Simulation summary

* TlNi2S2 (I4/mmm, No. 139): r²SCAN Tl-projected mean phonon frequency 37 cm-1, Ni-projected mean phonon frequency 157 cm-1, S-projected mean phonon frequency 226 cm-1
* Sr2LuRuO6 double perovskite: r²SCAN Sr-projected mean phonon frequency 126 cm-1, Lu-projected mean phonon frequency 146 cm-1, Ru-projected mean phonon frequency 273 cm-1, O-projected mean phonon frequency 397 cm-1
* alpha-LiAlH4 (P2_1/c, No. 14): r²SCAN Li-projected mean phonon frequency 284 cm-1, Al-projected mean phonon frequency 243 cm-1, H-projected mean phonon frequency 1031 cm-1
* SrMoN3 (P1, No. 1): r²SCAN Sr-projected mean phonon frequency 132 cm-1, Mo-projected mean phonon frequency 266 cm-1, N-projected mean phonon frequency 501 cm-1
* L21 Zr2TiAl: r²SCAN Zr-projected mean phonon frequency 142 cm-1, Ti-projected mean phonon frequency 161 cm-1, Al-projected mean phonon frequency 243 cm-1
* ScSi4B18C (C2/m, No. 12): r²SCAN Sc-projected mean phonon frequency 140 cm-1, Si-projected mean phonon frequency 385 cm-1, B-projected mean phonon frequency 708 cm-1, C-projected mean phonon frequency 734 cm-1
* Ca2(PO4)Cl (Pbcm): r²SCAN Ca-projected mean phonon frequency 206 cm-1, P-projected mean phonon frequency 645 cm-1, O-projected mean phonon frequency 496 cm-1, Cl-projected mean phonon frequency 165 cm-1
* Fe(H2PO4)2·2H2O (P2_1/c, No. 14): r2SCAN+U+rVV10 Fe-projected mean phonon frequency 195 cm-1, H-projected mean phonon frequency 1643 cm-1, P-projected mean phonon frequency 633 cm-1, O-projected mean phonon frequency 490 cm-1
* Cu6SnWSe8 (F-43m): r²SCAN Cu-projected mean phonon frequency 132 cm-1, Sn-projected mean phonon frequency 140 cm-1, W-projected mean phonon frequency 161 cm-1, Se-projected mean phonon frequency 163 cm-1
* IrGeP (Pmn2_1, No. 31): r²SCAN Ir-projected mean phonon frequency 154 cm-1, Ge-projected mean phonon frequency 202 cm-1, P-projected mean phonon frequency 360 cm-1
* FeV2Se4 (Cm, No. 8): r²SCAN ⟨ωph⟩ 167 cm-1, ΘD from the first moment of the phonon DOS 321 K, width of the largest phonon bandgap 0 cm-1, E_ZPE 31.1 meV atom⁻¹, gravimetric heat capacity at constant volume (298 K) 0.347 J/g·K
* Sc5Ge3 (P6_3/mcm, No. 193): r²SCAN Sc-projected mean phonon frequency 197 cm-1, Ge-projected mean phonon frequency 159 cm-1
* Cs4KLiGa2F12 (R-3m): r²SCAN Cs-projected mean phonon frequency 62 cm-1, K-projected mean phonon frequency 162 cm-1, Li-projected mean phonon frequency 362 cm-1, Ga-projected mean phonon frequency 256 cm-1, F-projected mean phonon frequency 265 cm-1
* Mg3Ta2O8 (Cmce, No. 64): r²SCAN Mg-projected mean phonon frequency 319 cm-1, Ta-projected mean phonon frequency 188 cm-1, O-projected mean phonon frequency 467 cm-1
* EuTl2 (P63/mmc): r²SCAN Eu-projected mean phonon frequency 70 cm-1, Tl-projected mean phonon frequency 69 cm-1
* K3Nb3O6(BO3)2 (P31m, No. 157): r²SCAN K-projected mean phonon frequency 124 cm-1, Nb-projected mean phonon frequency 255 cm-1, B-projected mean phonon frequency 897 cm-1, O-projected mean phonon frequency 438 cm-1
* Y2MgGeO6 (R-3): r²SCAN Y-projected mean phonon frequency 162 cm-1, Mg-projected mean phonon frequency 374 cm-1, Ge-projected mean phonon frequency 298 cm-1, O-projected mean phonon frequency 442 cm-1
* NaCl-type RbI: r2SCAN+rVV10 Rb-projected mean phonon frequency 69 cm-1, I-projected mean phonon frequency 55 cm-1
* Rb2CO3 (P2_1/c, No. 14): r²SCAN Rb-projected mean phonon frequency 84 cm-1, C-projected mean phonon frequency 982 cm-1, O-projected mean phonon frequency 446 cm-1
* CdBeO2 (I-42d, No. 122): r²SCAN Cd-projected mean phonon frequency 128 cm-1, Be-projected mean phonon frequency 634 cm-1, O-projected mean phonon frequency 463 cm-1
* Dy2CdS4 (Fd-3m, No. 227): r2SCAN+rVV10 Dy-projected mean phonon frequency 107 cm-1, Cd-projected mean phonon frequency 99 cm-1, S-projected mean phonon frequency 237 cm-1
* La3BeScS7 (P6_3, No. 173): r²SCAN La-projected mean phonon frequency 102 cm-1, Be-projected mean phonon frequency 445 cm-1, Sc-projected mean phonon frequency 231 cm-1, S-projected mean phonon frequency 226 cm-1
* jeremejevite Al6(BO3)5F3: r²SCAN Al-projected mean phonon frequency 436 cm-1, B-projected mean phonon frequency 927 cm-1, O-projected mean phonon frequency 580 cm-1, F-projected mean phonon frequency 398 cm-1
* Ca5In2Sb6 (Pbam): r2SCAN+rVV10 Ca-projected mean phonon frequency 151 cm-1, In-projected mean phonon frequency 112 cm-1, Sb-projected mean phonon frequency 103 cm-1
* RbDyZnTe3 (Cmcm, No. 63): r2SCAN+rVV10 Rb-projected mean phonon frequency 68 cm-1, Dy-projected mean phonon frequency 92 cm-1, Zn-projected mean phonon frequency 128 cm-1, Te-projected mean phonon frequency 100 cm-1
* PbS (Pnma, No. 62): r2SCAN+rVV10 Pb-projected mean phonon frequency 63 cm-1, S-projected mean phonon frequency 186 cm-1
* Sr3Cr2Ge3O12 (Ia-3d): r2SCAN+U Sr-projected mean phonon frequency 163 cm-1, Cr-projected mean phonon frequency 300 cm-1, Ge-projected mean phonon frequency 297 cm-1, O-projected mean phonon frequency 461 cm-1
* Zr3Zn3C (Fd-3m): r²SCAN Zr-projected mean phonon frequency 165 cm-1, Zn-projected mean phonon frequency 151 cm-1, C-projected mean phonon frequency 504 cm-1
* orthorhombic PdSe2 (Pbca): r2SCAN+rVV10 Pd-projected mean phonon frequency 141 cm-1, Se-projected mean phonon frequency 167 cm-1
* La6CrGe2S14 (P1, No. 1): r²SCAN La-projected mean phonon frequency 108 cm-1, Cr-projected mean phonon frequency 162 cm-1, Ge-projected mean phonon frequency 213 cm-1, S-projected mean phonon frequency 228 cm-1
* zinc-blende ZnSe (F-43m): r²SCAN Zn-projected mean phonon frequency 146 cm-1, Se-projected mean phonon frequency 162 cm-1
* Pt2CdZn (P4/mmm, No. 123): r²SCAN Pt-projected mean phonon frequency 100 cm-1, Cd-projected mean phonon frequency 127 cm-1, Zn-projected mean phonon frequency 174 cm-1